DFT results

InGeTe3 (R-3, #148) by r2SCAN+rVV10 → volume of the conventional unit cell (hexagonal axes, 30 atoms) 954.6 Å³, volume per atom 31.82 Å³
intermetallic Ta2Os4PtAu (I4/mmm, #139) by PBE → volume of the conventional unit cell (Z = 2) 247.4 Å³
intermetallic TiV (P21/m, #11) by r2SCAN+rVV10 → volume of the conventional unit cell 188.5 Å³, number of atoms in the cell 12
HfTaN2 (hafnium tantalum nitride) (P-3m1, #164) by r²SCAN → volume of the conventional unit cell (Z = 1) 45.39 Å³, volume per atom 11.35 Å³